Computed values

With r2SCAN meta-GGA, we obtain for YAgAuSi2 (I-4m2) (remark: metallic, and in good metals electrons carry most of the heat) a Pugh ratio (K/G) of 2.05, a longitudinal wave speed c_L of 4.88 km/s, a v_t of 2.65 km/s, an average sound speed v_avg of 2.96 km/s, a Debye temperature θ_D of 334 K and a κ_min of 0.82 W/mK.